Calculations on Y2GeBr2 [R-3m] with r2SCAN+rVV10 yield a distance to the next valence band of 0.00 eV.

With DFT-HSE06, we obtain for Ca3CuAg2 [P4/mmm] a lowest optical phonon at the zone centre (negative if imaginary) of 54.15 cm⁻¹.